Computed values

Co2FeP6 [Pnnm] was studied in r2SCAN, where its cell volume (Z = 2) equals 230.9 Å³ and its volume per atom equals 12.83 Å³.
KMo3S3 [P6_3/m] was studied in r2SCAN+rVV10, where its cell volume (Z = 2) equals 289.8 Å³ and its volume per atom equals 20.70 Å³.
Mg2Ru2Si [P4/mbm] was studied in r2SCAN, where its cell volume (Z = 2) equals 160.2 Å³.
Within LDA, Sb2Te5 [C2/m] is found to have a cell volume (14 atoms) of 483.0 Å³.
ordered ZnSe0.5S0.5 [Cm] was studied in SevenNet-0 (machine-learned potential), where its cell volume equals 350.6 Å³, its number of atoms in the cell equals 16 and its volume per atom equals 21.91 Å³.
Within LDA, GeS2Zn [R-3m] is found to have a cell volume (hexagonal axes, Z = 3) of 204.1 Å³ and a volume per atom of 17.00 Å³.
Within r2SCAN, Ti2CN [I41/amd] is found to have a cell volume of 156.6 Å³ and a number of formula units Z of 4.
InGaN2 [Pmn21] was studied in PBE, where its cell volume equals 112.1 Å³, its number of atoms in the cell equals 8 and its volume per atom equals 14.01 Å³.